First-principles data

r2SCAN+rVV10 with HSE06 band edges predicts that rhombohedral Y$_{6}$WO$_{12}$(10-11) covered by monoclinic Y$_{2}$GeO$_{5}$(20-1) has a valence offset (film less substrate) of -0.280 eV and a conduction offset (film less substrate) of 1.16 eV.